Computed values

Within r2SCAN with HSE06 band edges, a N-on-Al antisite defect in trigonal AlGaN2 in P3m1 (at the chemical potential limit most favorable to the defect) is found to have a charge-state +2 formation energy (EF at the VB maximum) of 6.32 eV, a charge-state +1 formation energy (EF at the VB maximum) of 7.17 eV, a charge-state 0 formation energy (EF at the VB maximum) of 9.10 eV, a charge-state -1 formation energy (EF at the VB maximum) of 11.56 eV, a charge-state -2 formation energy (EF at the VB maximum) of 14.73 eV and a charge-state -4 formation energy (EF at the VB maximum) of 23.54 eV.

monoclinic GaNiO3 in P21/c was studied in r2SCAN+U, where its E_form equals -1.46 eV/atom.